compound & symmetry & functional & static refractive index n(0) & ε∞ & refractive index n (λ = 589 nm) & zero-frequency electronic birefringence Δn(0) & refractive-index anisotropy at 589 nm & threshold energy for direct absorption of 1 per micrometer [eV] & measured \\
\hline
Ti2O3 & C2/m & r²SCAN+U shifted to the HSE06 gap & 2.27 & 5.15 & 2.47 & 0.078 & 0.126 & 2.16 & Ti2O3 (R-3c): electronic permittivity 31.2 (in the basal plane, IR reflectance oscillator fit) \\
Li2TiSe3 & C2/m & r²SCAN shifted to the HSE06 gap & 3.26 & 10.6 & 2.86 & 0.454 & 0.769 & 1.45 & - \\